The (01-12) surface of CaTi(BO3)2 (R-3) was studied in r2SCAN meta-GGA, where its VBM depth below vacuum equals 7.7 eV.
K3Na3CdBr8 (R-3m) was studied in r²SCAN+rVV10, where its minimum Cd–Br interatomic distance equals 2.81 Å, its minimum Na–Br interatomic distance equals 2.97 Å and its minimum K–Br interatomic distance equals 3.22 Å.
Ba 3d core electrons in BaY2O4 (Pnma) (reference: barium, in space group 229) was studied in r2SCAN meta-GGA, where its binding energy with respect to the top of the valence band equals 777.84 eV, its core-level binding energy shift equals -2.66 eV, its initial-state term of the binding energy shift ΔE_B equals -4.39 eV and its screening contribution to ΔE_B equals 1.73 eV.
Within r²SCAN and r²SCAN+rVV10, BiSb3Se6 (P21/m) is found to have an ω_LO,max of 215 cm⁻¹.
LaPd2Ga3 (P6/mmm) (on the lattice of LaCu2Ga3) was studied in BLYP, where its N(E) within ~0.2 eV of E_F equals 0.495 states/eV per atom.
Within r2SCAN meta-GGA, La6RuAg5 (Cmmm) is found to have a color coordinate L* of 79, an a* coordinate in CIELAB color space of -7, a CIELAB yellow-blue coordinate b* of 6 and a CIELAB chroma of 9.
Ta3Pt4C (P-1) was studied in r2SCAN meta-GGA, where its magnetic moment equals 0.0 μB per atom.
Within DFT (PBEsol), SnAs (I4mm) is found to have a calculated band-gap energy of 0.0 eV.
Within r2SCAN meta-GGA, ScPt2In2 (Pmmn) is found to have a Sc-site V_zz of -2.02 ×10²¹ V/m², a scandium electric field gradient (EFG) asymmetry parameter of 0.72, an absolute value of the nuclear quadrupole coupling constant of scandium of 10.7 MHz and a position of the highest-frequency peak in the scandium NQR spectrum of 2.17 MHz.
La3CuZn3 (Imm2) was studied in r2SCAN meta-GGA, where its cell volume per atom equals 25 Å^3/atom.
A substitutional La impurity at the Ba site in BaCa(CO3)2 (P21/m) was studied in DD-RSH-CAM, where its (+/-) transition level above the valence band equals 6.90 eV, its (+/-) transition level below the conduction band equals 2.54 eV, its (-/2-) double acceptor level above the valence band equals 8.15 eV, its (-/2-) double acceptor level below the conduction band equals 1.29 eV, its (2-/3-) triple acceptor level above the valence band equals 8.37 eV and its (2-/3-) triple acceptor level below the conduction band equals 1.07 eV.
RaGdSi4N7 (P63mc) was studied in r2SCAN meta-GGA, where its calculated band-gap energy equals 3.1 eV.
Within PBEsol+D3, a substitutional C impurity at the O site in cubic antiperovskite Ca3GeO (1 in 8) (remark: doubtful: the moment doesn't fit the electron count, so bands are partly filled on this k-mesh) is found to have a total magnetic moment per cell of 1.246 Bohr magnetons and a maximum local spin moment of 0.174 Bohr magnetons.
Within r2SCAN meta-GGA, KLiPO3F·H2O (P21/c) (at 300 K) is found to have a phonon frequency at 50% of cumulative κ_lat (grain size 100 nm) of 50 cm⁻¹ and a phonon frequency at 90% of cumulative κ_lat (grain size 100 nm) of 157 cm⁻¹.
Mg2NbIr (F-43m) was studied in PET-OMat-S (machine-learned potential), where its K_0 equals 137 GPa.
Within r²SCAN+rVV10, P63/mmc Hf2S(0001) on Fm-3m ScAs(100) is found to have an interfacial work of separation of 2.61 J/m^2, a shortest interatomic distance across the interface of 2.65 Å and a CPD of 0.11 eV.
Holes in Sn3GeTe4 (R3m) was studied in r²SCAN + SOC (remark: The undoped crystal's own electrons and holes change the coefficient by 10 μV/K or more up to 10¹⁸ per cm³ at 300 K, up to 10¹⁹ at 600 K and up to 10¹⁹ at 900 K, and the second set's often at heavier doping and lower temperature too. Those values hang on the gap, and on giving electrons and holes the same relaxation time. r2SCAN usually makes a gap too narrow. HSE06 gives these bands a gap of 0.17 eV), where its largest ratio of power factor to scattering time at 300 K with a thermopower of at least 100 μV/K in magnitude equals 17 ×10¹⁰ W/(m K² s).
Within r2SCAN meta-GGA, In4Sb2S9 (P-3c1) is found to have a convex hull distance ΔE_hull of 82 meV/atom, a cohesive energy E_c of 3.29 eV/atom, a mass per unit volume of 4.68 g/cm³ and an E_form (SOC) of -0.530 eV/atom.
Within r2SCAN meta-GGA, CoNi2Pt6 (Fmmm) is found to have a resistivity × MFP, worst axis of 9.11 ×10⁻¹⁶ Ω m² and a transport spin polarization of 35 %.
Within r2SCAN meta-GGA, RhPt5Cu2 (Pbam) is found to have a Rh 4d partial density of states at the Fermi level per eV per Rh atom of 1.18, a Pt 5d partial density of states at the Fermi level per eV per Pt atom of 0.62 and a Cu 3d partial density of states at the Fermi level per eV per Cu atom of 0.24.
CsSmSiS4 (P212121) (at 300 K) was studied in r²SCAN+rVV10, where its median group velocity of heat-carrying phonons along the direction of lowest thermal conductivity equals 1.1 km s⁻¹ and its median lifetime of phonons carrying heat along the worst-conducting direction equals 14 ps.
Within r²SCAN+rVV10, Nb2NiSe2S4 (C2/m) is found to have an elastic stiffness C44 of 21.3 GPa, an elastic stiffness C55 of 17.6 GPa, an elastic stiffness C66 of 11.5 GPa, an elastic stiffness C15 of 2.9 GPa, an elastic stiffness C25 of 3.2 GPa and an elastic stiffness C35 of 19.0 GPa.
Within r2SCAN meta-GGA, Mg3CdO4 (Pmmm) is found to have a m_e*[001] of 0.30 m0, an electron effective mass along the b axis of 0.32 m0 and an effective mass of electrons along the crystallographic a axis of 0.34 m0.
Bi2Si2O7 (Fd-3m) was studied in HSE06 hybrid DFT, where its mass per unit volume equals 8.154 g/cm³, its average nearest-neighbor distance equals 1.930 Å, its a-axis length equals 9.847 Å and its mean distance d_avg of the 6 nearest atoms from the Si site equals 1.854 Å.
CrB-type PrGa was studied in r2SCAN meta-GGA, where its Ga-site V_zz equals -2.52 ×10²¹ V/m², its gallium electric field gradient (EFG) asymmetry parameter equals 0.84, its absolute value of the nuclear quadrupole coupling constant of gallium equals 10.4 MHz and its position of the highest-frequency peak in the gallium NQR spectrum equals 5.80 MHz.
FeCo2NiB4 (Pm) was studied in r2SCAN meta-GGA, where its a-axis length equals 3.897 Å, its length of lattice vector b equals 3.049 Å and its cell length c equals 5.138 Å.
C10H8BrN3O2 (P-1) was studied in r²SCAN+rVV10, where its K_0 equals 13 GPa.
Within DFT (PBEsol), In3GaP3Sb (Amm2) is found to have a cell volume per atom of 26 Å^3/atom.
Within r2SCAN meta-GGA, KMgH2F (P4/mmm) is found to have a F-site V_zz of 4.62 ×10²¹ V/m² and a fluorine electric field gradient (EFG) asymmetry parameter of 0.00.
Within r²SCAN with HSE06 band edges, a vacant P site in InAl2P3 (Cc) (site 4a at 0.14 0.09 0.39, in the growth that favours it most) is found to have a defect formation energy of the -3 charge state for E_F at the valence band edge of 9.44 eV.
Within r2SCAN meta-GGA, WRu2Zn (P4/mmm) is found to have an elastic stiffness C11 of 338 GPa, an elastic stiffness C12 of 250 GPa, an elastic stiffness C13 of 184 GPa, an elastic stiffness C33 of 345 GPa, an elastic stiffness C44 of 118 GPa and an elastic stiffness C66 of 159 GPa.
Within DFT (PBEsol), Ni2PtGa3 (Cmmm) is found to have a cell volume per atom of 15 Å^3/atom.